First-principles data

Hf3Co2Ga4 [P-6] was studied in r²SCAN+rVV10, where its DOS within ~0.4 eV of EF equals 0.461 states/eV per atom. Cs2KScSb2 [No. 72] was studied in r²SCAN+rVV10, where its electron effective mass m* equals 4.20 mₑ. Within r²SCAN+rVV10, amorphous Zn70In30 oxide (remark: a learned potential made the glass; this method failed its lab check; its conductivities tend to be low) is found to have a κAF at 100 K of 0.465 W/m-K, a κAF at 150 K of 0.594 W/m-K, a κAF at 200 K of 0.680 W/m-K, a κAF at 250 K of 0.737 W/m-K, a κAF at 400 K of 0.821 W/m-K and a κAF at 500 K of 0.845 W/m-K. AgHS [Aem2] (+0.75% biaxial strain in the (100) plane) was studied in HSE06+D3, where its calculated energy band gap equals 3.00 eV. Within r²SCAN+rVV10, BaSb2O4 [No. 12] is found to have an average QTAIM atomic volume of Ba of 24.7 Å^3, an average QTAIM atomic volume of Sb of 26.8 Å^3 and an average QTAIM atomic volume of O of 16.3 Å^3. Within vdW-DF3-opt2, Bi2AsPSe8 [P1] is found to have an E_form of -0.08 eV atom⁻¹. chalcopyrite BeGeAs2 (1 1 1) was studied in r²SCAN+rVV10 (remark: may be polar), where its surface energy γ equals 1.19 J/m2. Within r²SCAN+rVV10, Np(HF2)F4 [C2/m] is found to have an energy above the ground-state hull of 44 meV per atom, a cohesive energy of 4.64 eV atom⁻¹, a density ρ of 5.53 g/cc and a formation energy E_f calculated with spin–orbit coupling (SOC) of -3.093 eV atom⁻¹.